Computed values

Crystal, Space group, System, Functional, Remark, Result
palmierite-type Ba3Nb2O8, R-3m, holes, HSE06 + spin-orbit coupling, -, highest power factor over relaxation time (300 K) 28 ×10¹⁰ W/(m K² s); highest power factor over relaxation time (600 K) 29 ×10¹⁰ W/(m K² s); highest power factor over relaxation time (900 K) 26 ×10¹⁰ W/(m K² s)
Ba3AlSb3, Cmce, -, r2SCAN + spin-orbit coupling, "The undoped crystal's own electrons and holes change the coefficient by 10 μV/K or more up to 10¹⁸ per cm³ at 600 K and up to 10¹⁹ at 900 K, and the second set's often at heavier doping and lower temperature too. Those values hang on the gap, and on giving electrons and holes the same relaxation time. r2SCAN usually makes a gap too narrow. HSE06 gives these bands a gap of 0.80 eV", "undoped Seebeck coefficient (c, 600 K) -43 μV/K; undoped Seebeck coefficient (c, 900 K) -95 μV/K"
Ca2NbWN5, Cmc21, at 600 K, DFT (r2SCAN), -, median free path (heat carriers) 6.9 nm; median speed (heat carriers) 2.6 km/s; median lifetime (heat carriers) 2.7 ps
BaCrWO6, C2, -, r2SCAN+U shifted to the HSE06 gap, -, calculated onset above band gap 0.03 eV; onset of direct absorption at 10 per μm 2.76 eV; direct absorption at 589 nm 0.00 per μm; efficiency of an ideal solar cell 0.5 μm thick by direct absorption 7.3 %
Cu8Si, I4/mmm, (301) surface plane, DFT (r2SCAN), -, surface energy 1.5 J/m²
SrRh6SiSb3, P-6m2, -, DFT (r2SCAN), -, "electrons per atom (filled shells, Rh 4d) 8.5; band centre from the Fermi level (filled shells, Rh 4d) -2.75 eV; electrons per atom (filled shells, Si 3p) 2.6; band centre from the Fermi level (filled shells, Si 3p) -4.56 eV; electrons per atom (filled shells, Sb 5s) 1.5; band centre from the Fermi level (filled shells, Sb 5s) -10.47 eV"
SrIrGa6, P4/mmm, -, DFT (r2SCAN), -, states at the Fermi level per eV per atom of its element (Sr 4d) 0.30; states at the Fermi level per eV per atom of its element (Ir 5d) 0.37; states at the Fermi level per eV per atom of its element (Ga 4s) 0.035; states at the Fermi level per eV per atom of its element (Ga 4p) 0.28
L12 Ni3Fe, -, +4.5% biaxial strain in the (111) plane, PBEsol+SOC, -, calculated band gap 0.0 eV
SrIn5, P6/mmm, -, DFT (r2SCAN), -, width of hyperbolic range 0.00 eV; mean interband ε2 from 800 to 2500 nm 71
V2Mn4GeSi, P4/mmm, -, DFT-PBEsol, -, formation energy -0.4 eV per atom
Er2OS2, P21/c, at 300 K, DFT (r2SCAN), -, median free path (heat carriers) 44 nm; median speed (heat carriers) 2.2 km/s; median lifetime (heat carriers) 17 ps
TiV3Mo4Pd4, I4mm, -, r2SCAN-L, -, formation energy -0.2 eV per atom
LiCa2BiSe4, P2/m, -, r2SCAN+rVV10, -, "electrons per atom (filled shells, Bi 6s) 2.0; band centre from the valence band top (filled shells, Bi 6s) -9.99 eV; electrons per atom (filled shells, Bi 6p) 2.2; electrons per atom (filled shells, Se 4p) 5.1; band centre from the valence band top (filled shells, Se 4p) -1.60 eV"
Cs12GaGe4NbS18, Cm, -, derived from DFT (r2SCAN), -, band gap of the r2SCAN run from which G0W0 starts 2.10 eV
Sr2CaN, Immm, -, r2SCAN+rVV10, -, colour CIELAB (L*) 52; colour CIELAB (a*) -2; colour CIELAB (b*) -5; colour CIELAB (C*) 5
BaMg2InSn, P4/nmm, -, DFT (r2SCAN), -, states at the Fermi level per eV per atom of its element (Ba 5d) 0.34; states at the Fermi level per eV per atom of its element (In 5s) 0.056; states at the Fermi level per eV per atom of its element (In 5p) 0.57; states at the Fermi level per eV per atom of its element (Sn 5s) 0.009; states at the Fermi level per eV per atom of its element (Sn 5p) 0.47